AM05 gives MnPtF$_{6}$ [#148] a net magnetic moment per formula unit of 0.00 μB.

LAK predicts that FePt$_{2}$Ni$_{9}$ [#123] has a magnetic moment of 10.94 μB per formula unit.

WC gives Co$_{3}$Mn$_{2}$S$_{2}$ [#166] (remark: another spin order may be lower) a magnetic moment per formula unit of 7.27 μB.

r2SCAN meta-GGA predicts that UO$_{2}$(SO$_{4}$) [#91] has a magnetic moment of 0.00 μB per formula unit.

r2SCAN+rVV10 gives Tl2PbF4 [P4/nmm] a magnetic moment per formula unit of 0.00 μB.

DFT (PBE) gives CeRh$_{2}$As$_{2}$ [#129] a magnetic moment per formula unit of 0.30 μB.

LDA (VWN) gives UPt2In [I4/mmm] a magnetic moment per formula unit of 0.00 μB.

r2SCAN+rVV10 predicts that Ag$_{16}$In$_{7}$Ga$_{8}$MoTe$_{16}$Se$_{16}$ [#3] (remark: the magnetic order is undecided) has a net magnetic moment of 1.03 μB per formula unit.

DFT-LDA predicts that Ni$_{2}$TaCo$_{6}$Al$_{3}$ [#25] (remark: another spin order may be lower) has a net magnetic moment of 4.16 μB/formula unit.

r2SCAN+rVV10 gives TaMnRh$_{6}$ [#123] (remark: other calculations of this phase find no net moment) a net moment of 3.64 μB/formula unit.

r2SCAN+rVV10 gives Rb$_{3}$Nb$_{2}$AsSe$_{11}$ [#9] a total magnetic moment of 0.00 μB per formula unit.

DFT-LDA gives B2 NiMn a total spin moment of 4.17 μB per formula unit.

r2SCAN+rVV10 predicts that YAu4P2F [Pm] has a magnetic moment per formula unit of 0.00 μB.

r2SCAN+rVV10 predicts that Cs$_{3}$Nb(O$_{2}$)$_{4}$ [#121] has a magnetic moment per formula unit of 0.00 μB.

rev-vdW-DF2 gives MoS$_{3}$ [#148] a total spin moment of 0.00 μB/formula unit.

r2SCAN meta-GGA predicts that cubic CaGeO$_{3}$ perovskite has a total magnetic moment per formula unit of 0.00 μB.

r2SCAN+rVV10 gives CuNbF$_{6}$ [#132] a total magnetic moment of 0.00 μB per formula unit.

r2SCAN meta-GGA predicts that Er$_{2}$CuO$_{4}$ [#139] (remark: other calculations of this phase find no net moment) has a magnetic moment of 5.91 μB/formula unit.

r2SCAN meta-GGA predicts that CsNa$_{2}$Mn$_{2}$F$_{7}$ [#139] has a magnetic moment of 0.00 μB/formula unit.

DFT (PBE) gives IrCo$_{3}$ [#187] a total magnetic moment of 4.95 μB per formula unit.

r2SCAN+rVV10 predicts that CoAl$_{2}$Se$_{4}$ [#82] has a total spin moment of 0.00 μB per formula unit.

DFT (PBE) predicts that BiNbO$_{4}$ [#13] has a total spin moment of 0.00 μB per formula unit.

r2SCAN meta-GGA predicts that KN$_{3}$ [#166] has a total magnetic moment per formula unit of 0.00 μB.

DFT-LDA gives LaFeO$_{3}$ [#74] (remark: other calculations of this phase find no net moment) a net moment per formula unit of 3.28 μB.

HSE06 hybrid DFT gives KNp$_{2}$S$_{6}$ [#71] (remark: another spin order may be lower) a magnetic moment of 7.00 μB/formula unit.

r2SCAN meta-GGA predicts that Sc$_{4}$TiN$_{4}$ [#87] has a net magnetic moment of 0.00 μB per formula unit.

r2SCAN+rVV10 predicts that CsKO [#216] has a net moment of 0.00 μB per formula unit.

rVV10+U predicts that Rb₂UBr₆ [Fm-3m, cubic] has a total spin moment of 2.00 μB per formula unit.

r2SCAN+rVV10 gives LiY2CuTe4 [P3m1] a total magnetic moment per formula unit of 0.00 μB.

r2SCAN meta-GGA predicts that VCr$_{2}$Ge [#40] has a total spin moment per formula unit of 0.3 μB.

r2SCAN meta-GGA gives Nb$_{2}$Te$_{2}$Se [#12] a net moment of 0.00 μB/formula unit.

r2SCAN meta-GGA predicts that LaHfPd$_{6}$ [#123] has a net magnetic moment of 0.00 μB/formula unit.